First-principles data

According to r²SCAN+U, HfNiF₆ (space group R-3, #148) has a crystal density of 5.15 g cm⁻³ and a ΔE vs. competing phases of 13 meV/atom.

At the r²SCAN+U level, Mg3Ni4O8 (space group R-3m) shows a crystal density of 5.03 g cm⁻³ and a ΔE vs. competing phases of -3 meV/atom.